Computed values

* Ca2RhAgC (space group P4/mmm): r2SCAN formation energy -0.26 eV per atom
* Ba2Au3InGa4 (space group P-4m2): r2SCAN formation energy -0.60 eV per atom
* Ga4V2O9 (space group C2/c): r²SCAN+U formation energy -2.26 eV per atom
* La8W2Te4SeS (space group C2/m): PBEsol formation energy -0.94 eV per atom
* Ba3La2Ge4 (space group P21/c): r2SCAN formation energy -0.82 eV per atom
* Hf2MoAl (space group P4/mmm): r2SCAN formation energy -0.32 eV per atom
* TaNi6Sn (space group P4/mmm): HSE06 (remark: doubtful: it includes the strain energy of another functional's geometry) formation energy -0.24 eV per atom
* V6C5 (space group P3112): r2SCAN formation energy -0.66 eV per atom